r²SCAN run on Ni2CrVSi2 in P21/m finished: calculated bandgap = 0.0 eV
r²SCAN run on Cd2Pd11Ba4 in C2/m, (001) facet finished: work function φ = 1.8 eV
r²SCAN run on VCuI3 in P63/m finished: cell volume per atom = 31 A^3/atom
r2SCAN+rVV10 run on ScTl3Cl6 in P21/c finished: Tl s character of the valence band edge = 31 %
GGA-PBE run on W2Ti3Si3 in P63/mcm finished: mass density = 8.08 g/cm3, formation energy with respect to competing phases = 30 meV atom⁻¹, cohesive energy per atom = 6.36 eV per atom, total DOS at the Fermi energy = 0.54 per eV per atom
HSE run on Na2PdC4N4 in I41/a finished: formation energy = -0.1 eV per atom
r2SCAN+rVV10 run on Li2PbSe2 in P-3m1 finished: electron Fröhlich coupling constant α = 1.36, large electron polaron binding energy = 31.2 meV, Fröhlich αh = 1.87, Fröhlich polaron binding energy for holes = 42.0 meV, mean longitudinal optical phonon energy ħω_LO = 22 meV, static dielectric constant ε0 in the Fröhlich polaron model = 26.1
r²SCAN run on Hf3Mo3AlAs2 in P-62m finished: formation energy = -0.6 eV per atom